DFT results

DFT (r2SCAN) predicts that AgAu4Ga2 (C2/m) has a mean Bader charge (Ag) of 0.27 e, a mean Bader charge (Au) of -0.38 e and a mean Bader charge (Ga) of 0.63 e.